Compound & Symmetry & Method & Result \\
\hline
B2 ScZn & - & r2SCAN & plasma energy 4.7 eV; root mean square Fermi speed 0.47 ×10⁶ m/s; states of both spins at Fermi level 0.73 per eV per atom; electron phonon coupling lambda 0.32; transport electron phonon coupling 0.42; phonon energy below which half of the transport coupling lies 15 meV \\
NiAs-type TiS & - & r2SCAN & plasma energy 3.4 eV; root mean square Fermi speed 0.27 ×10⁶ m/s; coupling weighted logarithmic mean phonon energy 21 meV; coupling weighted root mean square phonon energy 26 meV; lambda times mean square phonon energy 390 meV²; phonon energy below which half of lambda lies 20 meV \\
Mn3FeB4 (manganese iron boride) & Pm & PBEsol & plasma energy (carriers by spin, majority) 1.2 eV; states at Fermi level (carriers by spin, majority) 0.14 per eV per atom; electron phonon coupling lambda (carriers by spin, majority) 0.19; transport electron phonon coupling (carriers by spin, majority) 0.20; plasma energy (carriers by spin, minority) 2.8 eV; states at Fermi level (carriers by spin, minority) 0.28 per eV per atom \\
intermetallic LaNiZnSn2 & P4/nmm & r2SCAN & plasma energy (a) 4.7 eV; plasma energy (c) 2.6 eV \\
Ca2Pt3ZnSi4 (calcium platinum zinc silicide) & P-4m2 & PBEsol + SOC & plasma energy (a) 5.5 eV; plasma energy (c) 3.5 eV \\